When Ba₄FeO₅ (No. 71) is calculated with r2SCAN+U, the calculated density is 5.96 g cm⁻³ and the energy relative to competing phases is 21 meV per atom.
We ran r²SCAN on Mg₂FeIr₅B₂ (No. 127) and found that its calculated density is 14.07 g cm⁻³, its energy relative to competing phases is -52 meV per atom, its crystal binding energy relative to isolated atoms is 6.10 eV per atom and its total DOS at the Fermi energy is 0.27 per eV per atom.
When CsVTeO₆ (No. 143) is calculated with r2SCAN+U, the calculated density is 4.39 g cm⁻³ and the energy relative to competing phases is 54 meV per atom.
We ran r²SCAN on CsPt₆P₂ (No. 139) and found that its calculated density is 12.96 g cm⁻³, its energy relative to competing phases is 7 meV per atom, its crystal binding energy relative to isolated atoms is 5.07 eV per atom and its total DOS at the Fermi energy is 0.24 per eV per atom.
When Nb₂N (diniobium nitride) (No. 58) (spin polarization neglected) is calculated with r²SCAN, the calculated density is 8.22 g cm⁻³, the crystal binding energy relative to isolated atoms is 6.90 eV per atom and the total DOS at the Fermi energy is 0.457 per eV per atom. As measured, Nb2N (hexagonal, P63/mmc) has a density of 8.31 g/cm³ (theoretical density).
When Ti₄Mo₂IrCu (No. 123) is calculated with r²SCAN, the calculated density is 8.86 g cm⁻³, the crystal binding energy relative to isolated atoms is 5.53 eV per atom and the total DOS at the Fermi energy is 0.41 per eV per atom.
When Pt₃Sb (No. 139) is calculated with r²SCAN, the calculated density is 17.46 g cm⁻³, the crystal binding energy relative to isolated atoms is 5.08 eV per atom and the total DOS at the Fermi energy is 0.13 per eV per atom.
When Zn₇Se₅Br₄ (No. 119) is calculated with r2SCAN+rVV10, the calculated density is 4.92 g cm⁻³, the energy relative to competing phases is 4 meV per atom and the crystal binding energy relative to isolated atoms is 2.84 eV per atom.